PET-OMat-S (machine-learned potential) gives PbHg3SeTe3 in R3m a unit-cell volume (hexagonal axes) of 910.1 Å³ and a number of atoms in the cell of 24.

PBEsol predicts that Cd4 S3 Se2 Zn1 in C2 has a unit-cell volume of 497.5 Å³ and a number of atoms in the cell of 20.